We ran r2SCAN, harmonic, at constant volume on hexagonal Co3ScSiC (P6/mmm) and found that its C_v (r2SCAN, harmonic, T = 298 K) is 123.0 J/(mol K).
We ran r2SCAN+rVV10, harmonic, at constant volume on kesterite ZnAg2SiSe4 and found that its C_v (r2SCAN, harmonic, T = 298 K) is 186.4 J/(mol K).
We ran r2SCAN+rVV10, harmonic, at constant volume on laitakarite (Bi4Se3) and found that its C_v (r2SCAN, harmonic, T = 298 K) is 171.5 J/(mol K).
We ran r2SCAN, harmonic, at constant volume on rhombohedral AlSc3O6 (R-3) and found that its C_v (r2SCAN, harmonic, T = 298 K) is 180 J/(mol K).
When trigonal Al2CrTi3 (P-3m1) is calculated with r2SCAN, harmonic, at constant volume, the C_v (r2SCAN, harmonic, T = 298 K) is 132.0 J/(mol K).
We ran r2SCAN, harmonic, at constant volume on tetragonal Al12La5 (I-4m2) and found that its C_v (r2SCAN, harmonic, T = 298 K) is 389 J/(mol K).
When CdSnSbAs (Cc) is calculated with r2SCAN+rVV10, harmonic, at constant volume, the C_v (r2SCAN, harmonic, T = 298 K) is 96.0 J/(mol K).
We ran r2SCAN, harmonic, at constant volume on cubic Al2Sr3Si3O12 (Ia-3d) and found that its C_v (r2SCAN, harmonic, T = 298 K) is 338 J/(mol K).
When rock-salt HfC (Fm-3m) is calculated with r2SCAN, harmonic, at constant volume, the C_v (r2SCAN, harmonic, T = 298 K) is 37.6 J/(mol K). As measured, it has a heat capacity of 36.2 J/(mol K) (ceramic).
We ran r2SCAN, harmonic, at constant volume on ThNiSn (F-43m) (element: Ni) and found that its C_v (r2SCAN, harmonic, T = 298 K) is 72.6 J/(mol K).
We ran r2SCAN+rVV10, harmonic, at constant volume on maslovite (PtBiTe) and found that its C_v (r2SCAN, harmonic, T = 298 K) is 73.2 J/(mol K).
We ran r2SCAN+rVV10, harmonic, at constant volume on rhombohedral BiNaSe2 (R-3m) and found that its C_v (r2SCAN, harmonic, T = 298 K) is 97.2 J/(mol K).
We ran r2SCAN, harmonic, at constant volume on BiNbO4 (C2/c) and found that its C_v (r2SCAN, harmonic, T = 298 K) is 118.8 J/(mol K). Measurements on BiNbO4 (phase not stated) find a heat capacity of 121.3 J/(mol K) (298.15 K).
We ran r2SCAN+rVV10, harmonic, at constant volume on KBa2SrPOTe (Imm2) (element: Ba) and found that its C_v (r2SCAN, harmonic, T = 298 K) is 166.6 J/(mol K).
We ran r2SCAN, harmonic, at constant volume on orthorhombic Lu4LiGe4 (Pnma) and found that its C_v (r2SCAN, harmonic, T = 298 K) is 213.3 J/(mol K).
When CsCl-type CoSc is calculated with r2SCAN, harmonic, at constant volume, the C_v (r2SCAN, harmonic, T = 298 K) is 46.2 J/(mol K).
We ran r2SCAN, harmonic, at constant volume on Ag2BeSiO4 (P1) (element: Ag) and found that its C_v (r2SCAN, harmonic, T = 298 K) is 140.8 J/(mol K).
We ran r2SCAN, harmonic, at constant volume on tetragonal Zn2BeNi3 (P4/mmm) and found that its C_v (r2SCAN, harmonic, T = 298 K) is 132.0 J/(mol K).
When rock-salt scandium antimonide (ScSb) is calculated with r2SCAN, harmonic, at constant volume, the C_v (r2SCAN, harmonic, T = 298 K) is 47.4 J/(mol K).
When tetragonal Cu3Ni4Si (I4/mmm) is calculated with r2SCAN, harmonic, at constant volume, the C_v (r2SCAN, harmonic, T = 298 K) is 182.4 J/(mol K).
We ran r2SCAN, harmonic, at constant volume on monoclinic BaTe4O9 (C2/c) and found that its C_v (r2SCAN, harmonic, T = 298 K) is 279 J/(mol K).
We ran r2SCAN, harmonic, at constant volume on vanadium aluminum carbide MAX phase (V2AlC) (P6_3/mmc) and found that its C_v (r2SCAN, harmonic, T = 298 K) is 75.2 J/(mol K).
When monoclinic AlMg11Ba (C2/m) is calculated with r2SCAN, harmonic, at constant volume, the C_v (r2SCAN, harmonic, T = 298 K) is 304 J/(mol K).
When monoclinic CuNb2Hf (C2/m) is calculated with r2SCAN, harmonic, at constant volume, the C_v (r2SCAN, harmonic, T = 298 K) is 96.0 J/(mol K).
When rhombohedral SbSiTe3 (R-3) is calculated with r2SCAN+rVV10, harmonic, at constant volume, the C_v (r2SCAN, harmonic, T = 298 K) is 118.0 J/(mol K).
We ran r2SCAN, harmonic, at constant volume on triclinic CuGe12Si16P3 (P1) and found that its C_v (r2SCAN, harmonic, T = 298 K) is 678 J/(mol K).
When cubic Be4IrEr (F-43m) (element: Ir) is calculated with r2SCAN, harmonic, at constant volume, the C_v (r2SCAN, harmonic, T = 298 K) is 114.6 J/(mol K).
When cubic MgPb15Te16 (Im-3m) is calculated with r2SCAN, harmonic, at constant volume, the C_v (r2SCAN, harmonic, T = 298 K) is 790 J/(mol K).
We ran r2SCAN, harmonic, at constant volume on monoclinic Ni2FeMnB4 (Pm) and found that its C_v (r2SCAN, harmonic, T = 298 K) is 144.8 J/(mol K).
We ran r2SCAN, harmonic, at constant volume on HfN (P63/mmc) and found that its C_v (r2SCAN, harmonic, T = 298 K) is 38.8 J/(mol K). In experiments on HfN (Fm-3m), the heat capacity is 40.4 J/(mol K).
When monoclinic Ga3Ni8Ti (Pm) is calculated with r2SCAN, harmonic, at constant volume, the C_v (r2SCAN, harmonic, T = 298 K) is 277 J/(mol K).
When monoclinic SnCa7Ge16O40 (C2) is calculated with r2SCAN, harmonic, at constant volume, the C_v (r2SCAN, harmonic, T = 298 K) is 1165 J/(mol K).